Computed values

BaSrF (P4/nmm) was studied in r2SCAN (remark: the magnetic order is undecided), where its net spin moment equals 0.0 μB per atom. Ba<sub>2</sub>W<sub>3</sub>O<sub>10</sub> (C2/m) was studied in r²SCAN+U, where its net spin moment equals 0.0 μB per atom.